{"compound": "orthorhombic Sc5Co2In4", "space_group": "Pbam", "system": "neutral missing Sc atom, scandium-rich environment", "method": "r²SCAN", "energy of formation [eV]": 1.7}
{"compound": "tetragonal AuAg5Te8", "space_group": "I-4", "system": "neutral Au self-interstitial, 28-atom supercell, referenced to the pure elements", "method": "HSE", "remark": "doubtful: it includes the strain energy of another functional's geometry", "energy of formation [eV]": 0.6}
{"compound": "rhombohedral BiCrF6", "space_group": "R-3", "system": "neutral Li in an interstitial position, 32-atom supercell, referenced to the pure elements", "method": "GGA-PBEsol", "energy of formation [eV]": -1.5}
{"compound": "trigonal Ta2Nb4C3N3", "space_group": "P-3m1", "system": "neutral C self-interstitial, 48-atom supercell, referenced to the pure elements", "method": "MACE-MPA-0 (machine-learned potential)", "energy of formation [eV]": 3.1}
{"compound": "monoclinic La2MnZrS6", "space_group": "P21/c", "system": "neutral missing S atom, in the sulfur-rich limit, 4e position at fractional coordinates 0.26, 0.69, 0.44", "method": "r²SCAN", "energy of formation [eV]": 4.1}
{"compound": "UCdO4", "space_group": "Cmmm", "system": "neutral U vacancy, 24-atom cell, from the pure elements", "method": "mBEEF", "remark": "doubtful: it includes the strain energy of another functional's geometry", "energy of formation [eV]": 20.4}
{"compound": "trigonal SrZn2Sb2", "space_group": "P-3m1", "system": "neutral missing Sb atom, antimony-rich environment", "method": "r²SCAN+rVV10", "remark": "ends as Zn on Sb's site beside a vacancy of Zn", "energy of formation [eV]": 2.7}
{"compound": "monoclinic Li2FeAlO4", "space_group": "Pc", "system": "neutral missing O atom, oxygen-rich environment", "method": "r²SCAN+U", "energy of formation [eV]": 4.3}
{"compound": "rhombohedral ZnAlAsSe", "space_group": "R3m", "system": "neutral missing Se atom, selenium-rich environment", "method": "r²SCAN", "energy of formation [eV]": 4.1}
{"compound": "tetragonal Pd9Al2Bi", "space_group": "P4/mmm", "system": "neutral antisite Pd on the Al sublattice, 48-atom supercell, referenced to the pure elements", "method": "HSE", "remark": "doubtful: it includes the strain energy of another functional's geometry", "energy of formation [eV]": 2.7}
{"compound": "tetragonal LaRhNiSnAs", "space_group": "P4/nmm", "system": "neutral antisite As on the Rh sublattice, 30-atom supercell, referenced to the pure elements", "method": "GGA-PBEsol", "energy of formation [eV]": 0.7}
{"compound": "tetragonal NiAuIn4", "space_group": "P4/mmm", "system": "neutral H in an interstitial position, 24-atom supercell, referenced to the pure elements", "method": "AM05", "remark": "doubtful: it includes the strain energy of another functional's geometry", "energy of formation [eV]": 0.1}
{"compound": "monoclinic K2NaInBr4", "space_group": "P2/m", "system": "neutral missing K atom (site 2 of 2), 32-atom supercell, referenced to the pure elements", "method": "GGA-PBEsol", "energy of formation [eV]": 3.2}
{"compound": "orthorhombic ordered Sn0.3Si0.7", "space_group": "Imm2", "system": "neutral missing Si atom (site 1 of 7), 30-atom cell, Sn-rich growth conditions", "method": "SevenNet-l3i5 (machine-learned potential)", "energy of formation [eV]": 2.6}
{"compound": "orthorhombic ordered GaP0.75As0.125Sb0.125", "space_group": "Amm2", "system": "neutral missing Ga atom (next to 3 P and 1 Sb), 32-atom supercell, referenced to the pure elements", "method": "HSE", "remark": "doubtful: it includes the strain energy of another functional's geometry", "energy of formation [eV]": 3.6}
{"compound": "cubic VNi7", "space_group": "Fm-3m", "system": "neutral missing Ni atom (next to 12 Ni), 32-atom cell, Ni-rich growth conditions", "method": "SOGGA", "energy of formation [eV]": 1.8}
{"compound": "NbAu2", "space_group": "I4/mmm", "system": "neutral Nb-on-Au antisite, 27-atom cell, Nb-rich", "method": "revTPSS", "remark": "doubtful: it includes the strain energy of another functional's geometry", "energy of formation [eV]": -0.1}
{"compound": "trigonal LaAlSi2", "space_group": "P-3m1", "system": "neutral missing La atom, lanthanum-rich environment", "method": "r²SCAN", "energy of formation [eV]": 4.0}
{"compound": "tetragonal Ca2Ni4InSi3", "space_group": "P-4m2", "system": "neutral missing Si atom (4-fold site), 30-atom supercell, referenced to the pure elements", "method": "GGA-PBEsol", "energy of formation [eV]": 1.6}
{"compound": "triclinic Mg3Cd3Se4Te2", "space_group": "P1", "system": "neutral missing Cd atom (site 2 of 3), 24-atom supercell, referenced to the pure elements", "method": "vdW-DF2", "remark": "doubtful: it includes the strain energy of another functional's geometry", "energy of formation [eV]": 2.9}
{"compound": "rhombohedral Ba2PtGa", "space_group": "R3m", "system": "neutral missing Pt atom, 28-atom supercell, referenced to the pure elements", "method": "r²SCAN", "energy of formation [eV]": 2.3}
{"compound": "Y4Rh3Au", "space_group": "P4/mmm", "system": "neutral Y vacancy (8-fold site), 32-atom cell, from the pure elements", "method": "HSE", "remark": "doubtful: it includes the strain energy of another functional's geometry", "energy of formation [eV]": 3.6}
{"compound": "Rb2ScAgF6", "space_group": "Fm-3m", "system": "neutral Ag-on-Rb antisite, 30-atom cell, from the pure elements", "method": "GGA-PBEsol", "remark": "doubtful: the cell's symmetry or starting geometry may have kept it from a lower structure", "energy of formation [eV]": 5.0}
{"compound": "tetragonal CaAl4", "space_group": "I4/mmm", "system": "neutral missing Ca atom, calcium-rich environment", "method": "r²SCAN", "energy of formation [eV]": 2.3}